Calculated properties

Cd2La3O8Y (space group Amm2, No. 38) was studied in MACE-MPA-0 (machine-learned potential), where its volume of the unit cell (28 atoms) equals 442.6 Å³.